| formula | space group | method | result |
|---|---|---|---|
| AlLaAg2 | R-3m | DFT (PBEsol) | unit cell volume (hexagonal axes, Z = 3) 263.9 Å³ |
| CaAl4 | I4/mmm | DFT (r2SCAN) | conventional cell volume (10 atoms) 209.5 Å³; volume per atom 20.95 Å³ |
| Ti2S3Se | Pm | r²SCAN+D3(BJ) | volume of the conventional unit cell 118.6 Å³; number of atoms in the cell 6 |
| K2HgGeCl6 | R3 | r²SCAN+rVV10 | conventional cell volume (hexagonal axes) 817.2 Å³; number of atoms in the cell 30; volume per atom 27.24 Å³ |